Computed values

formula, space group, system, functional, result, measured
Ag2GeTe3, "Imm2, No. 44", -, hybrid DFT (HSE06), electronic density of states near the Fermi level (within about 0.2 eV) 0.119 states/eV per atom, -
Mn2BrCl3, "C2/m, No. 12", -, r²SCAN+U+rVV10, TCW 10 K, -
Fm-3m Cs2PtCl6(100) on P3121 GeO2(10-11), -, -, r²SCAN+rVV10 with HSE06 band edges, valence band offset of Cs2PtCl6 with respect to GeO2 3.04 eV, -
Ta4AlC3 MAX phase, -, for T = 300 K, DFT (r2SCAN), 50% thermal conductivity accumulation frequency 122 cm-1; 90% thermal conductivity accumulation frequency 166 cm-1, -
ZrIr6Si4, "P-6m2, No. 187", -, DFT (r2SCAN), reflectivity at 450 nm 47 %; reflectivity at 550 nm 50 %; reflectivity at 633 nm 50 %; reflectivity at 650 nm 50 %, -
Kr, "Fm-3m, No. 225", external pressure of 1.5 GPa, r²SCAN+D4, theoretical minimum vertical band gap 8.231 eV, "Kr (solid, Fm-3m) at ambient pressure: band gap = 11.6 eV (single crystal)"
MnPt, "P4/mmm, No. 123", -, DFT (r2SCAN), mean interband contribution to Im ε between 800 and 2500 nm 15.8; average 700–1350 nm optical absorption per particle volume for a small spherical nanoparticle in water 1.4 μm² per μm³; average 400–700 nm optical absorption per particle volume for a small spherical nanoparticle in water 8.5 μm² per μm³, -
ilmenite MgSnO3, -, -, hybrid DFT (HSE06), theoretical band gap 4.59 eV, "MgSnO3 (phase not stated): optical gap = 3.38 eV (film, direct allowed, spray-deposited from 1:1 Mg:Sn solution, annealed at 500 C, Tauc plot)"